Computed values

According to DFT (LDA), gallium bismuthide (P63/mmc) has a conventional cell volume (4 atoms) of 99.73 Å³. At the PET-OMat-S (machine-learned potential) level, CsNa2SbSe4 (I-42m) shows a conventional cell volume of 564.1 Å³ and a number of formula units Z of 2. According to DFT-PBEsol, InGa2As2Sb (Imm2) has a conventional cell volume (12 atoms) of 315.6 Å³. At the MS1 level, ScMnAu2 (P4/mmm) (remark: not the ground state) shows a conventional cell volume of 71.22 Å³ and a number of formula units Z of 1. At the r2SCAN+rVV10 level, Ga4BiSb2Te (I-42m) shows a conventional cell volume of 490.1 Å³ and a number of atoms in the cell of 16. At the PET-OMat-S (machine-learned potential) level, KGaSe2 (I-42d) shows a conventional cell volume of 486.1 Å³ and a number of atoms in the cell of 16. At the DFT (r2SCAN) level, Cu6TiGeSe8 (F-43m) shows a conventional cell volume of 1361 Å³ and a number of formula units Z of 4. At the DFT (LDA) level, SnPbS2 (P4/mmm) shows a conventional cell volume (Z = 1) of 96.35 Å³.